r2SCAN run on AgZn2Ga8 [P-1] finished: bare plasma frequency ωpl = 7.25 eV, root mean square (RMS) electron velocity on the Fermi surface = 10.8 ×10⁵ m/s, ρ0 × λ = 10.8 ×10⁻¹⁶ Ω m², min. plasma freq. = 6.34 eV, highest plasma frequency ωp in any direction = 8.29 eV, resistivity scaling figure of merit ρλ for the best axis = 8.56 ×10⁻¹⁶ Ω m²
r2SCAN run on Pd₁₂Pt₃Al [P4/mmm] finished: average partial charge on palladium by Bader partitioning = -0.09 e, average partial charge on platinum by Bader partitioning = -0.23 e, average partial charge on aluminum by Bader partitioning = 1.83 e
r2SCAN+rVV10 run on Pnma Pt2Ge3(100) on P4/nmm NaMgAs(101) finished: shortest film–substrate distance = 2.49 Å, interfacial dipole shift = 1.98 eV
r2SCAN with HSE06 band edges run on TbSF [P4/nmm], F_S, in the growth limit that most favours this defect finished: charge-state +1 formation energy (EF at the VB maximum) = -1.62 eV, charge-state 0 formation energy (EF at the VB maximum) = 0.53 eV
r2SCAN with HSE06 band edges run on Al₃BC₃ [P6₃cm], Co_Al, on the 6c site with fractional coordinates (0.35, 0, 0.89) finished: zero-phonon line energy E_ZPL for capture of an electron by the defect with charge 0 = 1.73 eV, reorganisation energy λ for electron capture by a centre of charge 0 = 0.42 eV, average vibrational quantum for electron capture by a centre of charge 0 = 76 meV, classical barrier for electron capture by multiphonon emission at a center of charge 0 = 1.04 eV, emission maximum assuming radiative electron capture by a center of charge 0 = 1.31 eV, emission linewidth at 300 K for electron capture by the 0 charge state = 0.44 eV
r2SCAN run on La₃N₂S [P3̄m1] finished: R at λ = 450 nm = 23 %, R at λ = 550 nm = 16 %, R at λ = 633 nm = 8 %, R at λ = 650 nm = 7 %
HSE06 + SOC run on In₀.₃₇₅Al₀.₆₂₅As₀.₃₇₅Sb₀.₆₂₅/Al₀.₁₂₅Ga₀.₈₇₅Sb interface, pseudomorphic on GaSb(001) finished: conduction band lineup (second layer measured from the first layer) = -0.092 eV, valence band lineup (first layer measured from the second layer) = -0.384 eV, calculated band gap Eg of the first layer = 1.192 eV, calculated band gap Eg of the second layer = 0.716 eV
r2SCAN+U shifted to the HSE06 gap run on KMnCmWO₆ [P2₁] finished: threshold energy for direct absorption of 1 per micrometer = 3.44 eV, calculated optical absorption onset relative to Eg = 0.35 eV, threshold energy for direct absorption of 10 per micrometer = 3.61 eV, absorption coefficient at 589 nm from direct transitions = 0.00 per μm, limiting efficiency of a 0.5-micrometre-thick solar cell based on the direct absorption spectrum = 1.4 %
r2SCAN shifted to the HSE06 gap run on Rb₂Pb₂TeO₆ [C2/m] finished: refractive index at 589 nm normal to the ab plane = 1.94, refractive index na at 589 nm = 2.12, real part of the refractive index for E ∥ b at 589 nm = 2.15
r2SCAN shifted to the HSE06 gap run on Sc₂(TeO₃)₃ [Pnma] finished: threshold energy for direct absorption of 1 per micrometer = 4.60 eV, calculated optical absorption onset relative to Eg = 0.03 eV, threshold energy for direct absorption of 10 per micrometer = 4.96 eV, absorption coefficient at 589 nm from direct transitions = 0.00 per μm, limiting efficiency of a 0.5-micrometre-thick solar cell based on the direct absorption spectrum = 0.0 %
r2SCAN run on Y3ScS6 [R-3] finished: incompressibility = 72 GPa
r2SCAN run on CaNiGe₂ [Cmcm] finished: worst-axis ρ0λ = 20.8 ×10⁻¹⁶ Ω m²